Calculated properties

r2SCAN run on PtNi2Cu3 intermetallic [P-6m2], (11-20) facet, 7.7 Å slab finished: magnetic moment per atom = 0.15 μ_B/atom
r2SCAN run on calcium neptunium sulfide Ca2NpS4 [Pbam] finished: magnetic moment per atom = 0.43 μ_B/atom
r2SCAN run on Sr5Ag2In intermetallic [I4/mcm] finished: magnetic moment per atom = 0.04 μ_B/atom
HSE06+D3 run on phosphorus trifluoride [Cm] finished: magnetic moment per atom = 0.00 μ_B/atom